DFT results

DFT-r2SCAN run on Pr2OSe2 (space group P2_1/c) finished: ρ = 6.28 g/cc, energy relative to competing phases = 5 meV/atom